Computed values

AlBe4Cu (P63mc, No. 186)
functional: DFT (r2SCAN)
shear modulus: 122 GPa
Young's modulus: 279 GPa

CrS2Ti (P63/mmc, No. 194)
functional: DFT (r2SCAN)
shear modulus: 70 GPa
Young's modulus: 172 GPa